DFT results

KS2O3 [Cc], N on O's site, site 4a at 0.12 0.06 0.44 by HSE06 hybrid DFT -> E(0/+) - E_VBM 1.28 eV, E_CBM - E(0/+) 3.83 eV, E(-/0) - E_VBM 2.16 eV, E_CBM - E(-/0) 2.95 eV
Ni4Zn3Ga2 [C2/m] by r2SCAN meta-GGA -> elastic constant C46 -22.5 GPa
α-trigermanium tetranitride, v_N, direct coordinates 0.0 0.68 0.04, Wyckoff symbol 6c by r2SCAN with HSE06 band edges (remark: further charges may be stable) -> unpaired electron count at charge +1 0.00, unpaired electron count at charge 0 1, unpaired electron count at charge -1 0.00, unpaired electron count at charge -2 1
Y6NiSi2S14 [P3] by r2SCAN meta-GGA -> root-mean-square displacement of Y along one axis at 298 K 0.088 angstrom, root-mean-square displacement of Ni along one axis at 298 K 0.095 angstrom, root-mean-square displacement of Si along one axis at 298 K 0.079 angstrom, root-mean-square displacement of S along one axis at 298 K 0.088 angstrom
RbBiTeSe [R3m] by r2SCAN+rVV10 -> conduction-band effective mass 0.19 mₑ
NaSbSe2 [C2/c] by G0W0 with spin-orbit coupling -> calculated band gap 1.37 eV; vs lab value: NaSbSe2 (Fm-3m): band gap 1.3 eV (298 K, approximate)
(101)-oriented Ca4InSb surface [P4/mmm], 4.3 Å thick film by r2SCAN+SOC -> calculated Eg^dir 0.415 eV
InGaSe2I2 [Cm], (010) biaxial strain, ε = +0.75% by PET-OMat-S+D3(BJ) (machine-learned potential) -> frequency of the lowest Γ-point optical mode (negative values denote imaginary frequencies) 24.08 cm-1
RbLiN2H4S2O6 [P-1] by r2SCAN meta-GGA -> bulk-to-shear modulus ratio 1.94, longitudinal wave speed cL 3.95 km s⁻¹, transverse speed of sound 2.18 km s⁻¹, average speed of sound 2.43 km s⁻¹, Debye temperature (ΘD) 316 K, minimum lattice thermal conductivity 0.88 W m⁻¹ K⁻¹
Mg5SnCl12 [C2/m] by r2SCAN+rVV10 -> cell volume per atom 23.3 Å3/atom
BiAlPAs [P-4m2], in the TlAlPAs lattice by DFT (PBEsol) -> average DOS within approximately ±0.2 eV of the Fermi level 0.205 states/eV per atom
KLaGeSe4 [P21] by r2SCAN+rVV10 -> energy above the ground-state hull 0.0 meV/atom, crystal binding energy relative to isolated atoms 4.24 eV/atom, D_calc 4.56 g/cm3
Sr3CuGe3 [C2/m] by r2SCAN meta-GGA -> partial DOS of Sr 4d states at EF per eV and Sr atom 0.28, partial DOS of Cu 3d states at EF per eV and Cu atom 0.12, partial DOS of Ge 4s states at EF per eV and Ge atom 0.007, partial DOS of Ge 4p states at EF per eV and Ge atom 0.38
(11-20)-oriented BaAgBi surface [P-6m2], 12.2 Å thick film by r2SCAN meta-GGA -> mean distance to the closest neighbouring atom 3.029 angstrom, distance between the top and bottom atomic planes of the slab 10.19 angstrom, minimum interatomic distance 2.750 angstrom
YMgPd4Ga2 [P4/mmm] by r2SCAN meta-GGA -> 4p-projected electron count per Ga site in the occupied bands 2.4, DOS-weighted average of E − EF over occupied Ga 4p states -3.11 eV
Ca2RhPd [P4/mmm] by r2SCAN meta-GGA -> reflectance at 450 nm 50 %, reflectance at 550 nm 63 %, reflectance at 633 nm 67 %, reflectance at 650 nm 67 %
tetragonal Sr3SiO5 (101) on top of hexagonal InGaO3 (10-12) by r2SCAN+rVV10 -> ideal work of separation (W_sep) 1.82 J/m², closest atomic contact across the interface 1.89 angstrom, interfacial dipole energy -2.38 eV
CdBeS2 [Pna21], interstitial Cd by r2SCAN with HSE06 band edges -> E(+/2+) - E_VBM 2.48 eV, E_CBM - E(+/2+) 1.12 eV, E(0/+) - E_VBM 2.70 eV, E_CBM - E(0/+) 0.89 eV, E(-/0) - E_VBM 3.09 eV, E_CBM - E(-/0) 0.51 eV
Li2HfTeO6 [R3], v_O^0 (4-fold site), vs. pure elements, 70 atoms/cell by r2SCAN+D3(BJ) (remark: doubtful: the cell isn't fully relaxed) -> formation energy E_f 3.35 eV
La6Al3Zn2Cd [Cmmm] by PET-MAD-S 1.6 (machine-learned potential) -> enthalpy of formation -0.35 eV/atom
ZrPtGe [Pnma], (100) surface by r2SCAN meta-GGA -> work function 3.01 eV
CuCr2PuO8 [Cmmm] by r2SCAN+U -> Re(ε) at 633 nm 6.4, imaginary permittivity ε″ at 633 nm 4.3
Ba2ZnN2 [I4/mmm], H_i by DD-RSH-CAM -> E(0/+) - E_VBM 1.65 eV, E_CBM - E(0/+) 0.01 eV
Tl2CrPaS4 [P2/m] by r2SCAN meta-GGA -> magnitude of ms(Cr) with SOC 3.47 μ_B, magnitude of ms(Pa) with SOC 0.62 μ_B, total spin moment M_spin with spin–orbit coupling (SOC) 4.85 μB per formula unit
Rb4Br3Cl [Pm-3m] by r2SCAN+rVV10 -> cell volume per atom 39.0 Å3/atom
Cr2Mn3Ga [P4/mmm] by r2SCAN meta-GGA -> reflection dip wavelength λ_dip 510 nm, reflectance at the dip 42 %
SrHgO2 [R-3m], temperature: 600 K by r2SCAN meta-GGA -> third- to second-order force ratio F3/F2 in percent at classical thermal displacements 28, four-phonon scattering as a percentage of all scattering of heat-carrying phonons 17, coherences' conductivity κC as a percentage of total lattice thermal conductivity 3
Pb4TiO6 [Cc] by r2SCAN meta-GGA -> elastic constant C11 56.2 GPa, elastic constant C12 11.8 GPa, elastic constant C13 32.3 GPa, elastic constant C22 51.0 GPa, elastic constant C23 19.2 GPa, elastic constant C33 70.5 GPa
Zn4B6O13 [I-43m] by r2SCAN meta-GGA -> D_calc 4.26 g/cm3, signed distance to the hull of all other phases (positive above) -32 meV/atom, crystal binding energy relative to isolated atoms 5.74 eV/atom
EuBrCl [Pnma] by HSE06 hybrid DFT -> calculated direct gap Eg^dir 3.27 eV
Mg4Cu3 [I4/mmm] by r2SCAN meta-GGA -> reflectance at 450 nm 76 %, reflectance at 550 nm 78 %, reflectance at 633 nm 77 %, reflectance at 650 nm 78 %
Y2RuIrGe2 [Pmc21] by r2SCAN meta-GGA (remark: metallic, and in good metals electrons carry most of the heat) -> bulk-to-shear modulus ratio 2.21, longitudinal wave speed cL 4.91 km s⁻¹, transverse speed of sound 2.61 km s⁻¹, average speed of sound 2.91 km s⁻¹, Debye temperature (ΘD) 327 K, minimum lattice thermal conductivity 0.80 W m⁻¹ K⁻¹